Simulation summary

When NiPd14Sb (Amm2) is calculated with r²SCAN with spin–orbit coupling, the spin contribution to the magnetization is 0.17 T. We ran r²SCAN with spin–orbit coupling on VFeIrPt (Pmmm) and found that its spin contribution to the magnetization is 0.36 T. We ran r²SCAN with spin–orbit coupling on NaCr(CO3)2 (R-3) and found that its spin contribution to the magnetization is 0.34 T.